When Ca1 O3 Ti1 in R-3, no. 148 is calculated with r²SCAN+rVV10, the unit cell volume (hexagonal axes) is 362.2 Å³ and the number of atoms in the cell is 30.
When La1 S5 Si1 Y1 in P21/c, no. 14 is calculated with r²SCAN+rVV10, the cell volume is 708.5 Å³ and the number of atoms in the cell is 32.
When Ga4 S1 Se1 Te2 in Cm, no. 8 is calculated with PET-OMat-S+D3(BJ) (machine-learned potential), the unit cell volume is 422.6 Å³ and the number of atoms in the cell is 16.
When Ag1 F2 K1 in P-3m1, no. 164 is calculated with DFT (PBEsol), the volume of the unit cell is 65.75 Å³ and the number of formula units Z is 1.
We ran r2SCAN meta-GGA on Co1 Si1 W1 in P4122, no. 91 and found that its cell volume V is 145.0 Å³ and its number of formula units Z is 4.
We ran DFT (PBEsol) on Al1 C4 Si1 Ti6 in P-6m2, no. 187 and found that its cell volume V (12 atoms) is 145.1 Å³ and its volume per atom is 12.09 Å³.
We ran r²SCAN+rVV10 on Fe1 Ho7 I12 in R-3, no. 148 and found that its unit cell volume (hexagonal axes, 60 atoms) is 2138 Å³.
We ran r2SCAN meta-GGA on Rh6 Ta1 Ti5 in Immm, no. 71 and found that its unit cell volume (24 atoms) is 355.7 Å³ and its volume per atom is 14.82 Å³.
We ran r2SCAN meta-GGA on Zr3Sn in P63/mmc and found that its unit-cell volume is 178.6 Å³, its number of formula units Z is 2 and its volume per atom is 22.33 Å³.
When Co1 La1 Ni4 in Cmmm, no. 65 is calculated with r2SCAN meta-GGA, the unit-cell volume is 170.2 Å³, the number of atoms in the cell is 12 and the volume per atom is 14.18 Å³.
We ran rVV10 on Cl6 Mg1 Sn2 in C2/m, no. 12 and found that its unit cell volume (Z = 2) is 483.8 Å³.
When Cs5Fe3O6 in P212121 is calculated with r²SCAN+U, the conventional cell volume (56 atoms) is 1294 Å³.
When Ba2 Fe1 Mo2 Ni1 O12 Sr2 in Pmmm, no. 47 is calculated with r²SCAN+U, the volume of the conventional unit cell (Z = 1) is 256.8 Å³ and the volume per atom is 12.84 Å³.
We ran r²SCAN+rVV10 on Bi1 Ga1 Te3 in P21/m, no. 11 and found that its volume of the unit cell (Z = 2) is 365.4 Å³ and its volume per atom is 36.54 Å³.
When Ni1 Ru1 Y2 in P4/mmm, no. 123 is calculated with r2SCAN meta-GGA, the volume of the unit cell (Z = 1) is 77.44 Å³.
We ran r2SCAN meta-GGA on Bi1 Cu1 O2 in P21/m, no. 11 and found that its volume of the unit cell is 129.3 Å³, its number of formula units Z is 2 and its volume per atom is 16.16 Å³.
We ran r2SCAN meta-GGA on Mn in P4132 and found that its conventional cell volume (20 atoms) is 285.6 Å³.
We ran r2SCAN meta-GGA on Be3 Cr2 Ga1 in R-3m, no. 166 and found that its unit-cell volume (hexagonal axes, 18 atoms) is 195.7 Å³.
We ran MACE-MPA-0 (machine-learned potential) on Ga1 O2 Tl1 in Ima2, no. 46 and found that its conventional cell volume is 265.7 Å³ and its number of atoms in the cell is 16.
We ran r2SCAN meta-GGA on Al1 Cu2 Mn1 Se4 in I-42m, no. 121 and found that its unit-cell volume is 352.5 Å³ and its number of formula units Z is 2.
We ran rMS-RPBEl on Ag2 Cu4 Pt1 in I4/mmm, no. 139 and found that its unit-cell volume (Z = 2) is 210.8 Å³.
When Bi1 Li1 O2 in C2/c, no. 15 is calculated with r2SCAN meta-GGA, the unit-cell volume (Z = 8) is 474.9 Å³.
We ran r²SCAN+rVV10 on P4S9 in P21/c and found that its volume of the conventional unit cell (52 atoms) is 1297 Å³ and its volume per atom is 24.95 Å³.
When Ba3 Li4 P4 Sr1 in C2/m, no. 12 is calculated with DFT (PBEsol), the cell volume (24 atoms) is 573.7 Å³.
We ran rev-vdW-DF2 on 1T-NiTe2 in P-3m1 and found that its cell volume (3 atoms) is 67.82 Å³.
We ran r²SCAN+rVV10 on Bi1 Cu1 P2 Te6 in R-3, no. 148 and found that its unit cell volume (hexagonal axes, Z = 6) is 1844 Å³ and its volume per atom is 30.74 Å³.
When Al3 Ge2 K4 Li1 Na2 O12 in P1, no. 1 is calculated with r2SCAN meta-GGA, the cell volume V is 338.4 Å³ and the number of formula units Z is 1.
When wurtzite CdSe in P63mc is calculated with RPBE, the cell volume (4 atoms) is 123.3 Å³ and the volume per atom is 30.83 Å³.
We ran r2SCAN meta-GGA on Ca1 Cu2 Mg1 in P4/mmm, no. 123 and found that its unit cell volume is 74.56 Å³ and its number of atoms in the cell is 4.
We ran r²SCAN+rVV10 on Bi2 Sc3 Se1 in P63/mmc, no. 194 and found that its volume of the conventional unit cell (12 atoms) is 300.4 Å³.
When Hf1 O8 Ta1 V2 in C2/m, no. 12 is calculated with r2SCAN meta-GGA, the cell volume is 266.0 Å³ and the number of atoms in the cell is 24.
We ran r²SCAN+rVV10 on Cs2CrP2 in P-1 and found that its unit cell volume (Z = 2) is 319.4 Å³ and its volume per atom is 31.94 Å³.